First-principles data

| formula | symmetry | theory | result |
|---|---|---|---|
| La3Ga4Al7 | C2/m | DFT-r2SCAN | volume of the conventional unit cell (28 atoms) 574.8 Å³ |
| monoclinic Hf4Te5S3 | Cm | r2SCAN+D3(BJ) | cell volume V 676.5 Å³; number of atoms in the cell 24 |
| cubic YCuO3 | Pm-3m | TM | volume of the unit cell (Z = 1) 53.17 Å³ |
| cubic In | Pm-3m | DFT-PBE | unit cell volume (1 atom) 29.54 Å³; volume per atom 29.54 Å³ |
| Hf2S | P-3m1 | DFT-r2SCAN | cell volume 57.93 Å³; number of formula units Z 1 |
| monoclinic Cu2AuGe | P21/m | DFT-r2SCAN | unit cell volume 710.4 Å³; number of formula units Z 12; volume per atom 14.80 Å³ |
| orthorhombic SbI3 | Pnma | r2SCAN+rVV10 | unit cell volume (16 atoms) 665.9 Å³ |
| trigonal BiPTe2 | P3m1 | MACE-MPA-0+D3(BJ) (machine-learned potential) | conventional cell volume (Z = 3) 338.8 Å³ |
| HfZr5Au2Ag | Fmm2 | DFT-r2SCAN | unit cell volume 756.7 Å³; number of formula units Z 4; volume per atom 21.02 Å³ |
| trigonal Mg2CdHgTe4 | P3m1 | DFT-HSE06 | cell volume V 276.7 Å³; number of formula units Z 1 |
| LuMn6Sn4Ge2 | P6/mmm | PET-OMat-S (machine-learned potential) | conventional cell volume 213.5 Å³; number of atoms in the cell 13 |
| AgBi4Te2 | R3m | r2SCAN+rVV10 | cell volume (hexagonal axes, Z = 6) 1340 Å³ |
| Sr2Ir2Ge | C2/c | DFT-r2SCAN | volume of the conventional unit cell 458.2 Å³; number of formula units Z 4 |
| AgNO3 | R-3c | DFT-r2SCAN | cell volume V (hexagonal axes) 392.5 Å³; number of formula units Z 6 |
| rhombohedral GaAl2BAs4 | R3m | DFT-r2SCAN | cell volume (hexagonal axes) 494.7 Å³; number of formula units Z 3 |
| tetragonal Ta5W4Mo | P4/mmm | HISS | cell volume 166.4 Å³; number of atoms in the cell 10 |